DFT results

PdCl4 (C2/c)
functional: r2SCAN+rVV10
nearest neighbours (Pd–Cl): 2.27 Å

Pd2Pt5In (Pbam)
functional: r²SCAN
field gradient Vzz (Pd): 2.01 ×10²¹ V/m²
quadrupole coupling size (Pd): 32.1 MHz
highest NQR line (Pd): 9.50 MHz
field gradient Vzz (In): -2.42 ×10²¹ V/m²
field gradient's asymmetry (In): 0.33